Simulation summary

RuIrP (F4̄3m, cubic)
functional: r2SCAN
bulk modulus: 283 GPa

ScWCo₂B₂ (Pmn2₁, orthorhombic)
functional: r2SCAN
bulk modulus: 248 GPa